DFT results

We ran DFT (r2SCAN) on Sc₃Zr in P6₃/mmc and found that its bare plasma frequency ωpl is 2.82 eV, its Fermi velocity vF (rms) is 2.54 ×10⁵ m/s, its bulk resistivity × electron mean free path is 17.2 ×10⁻¹⁶ Ω m², its smallest principal plasma frequency is 2.03 eV, its plasma frequency along the direction where it is highest is 3.95 eV and its ρλ along the most favorable axis is 9.36 ×10⁻¹⁶ Ω m².
When Hf2GaAl3 in R-3m is calculated with PET-MAD-S 1.6 (machine-learned potential), the lowest zone-center optical phonon frequency (negative if imaginary) is 117.4 cm-1.
We ran r2SCAN+rVV10 on Zr3Te4S2 in P3m1 and found that its position of the reflectivity dip is 440 nm and its reflectance at the dip is 25 %.
We ran r2SCAN+rVV10 on the Y₃NiSn₅(101̄0) surface in P6̄2m (19.9 Å film) and found that its WF is 3.39 eV.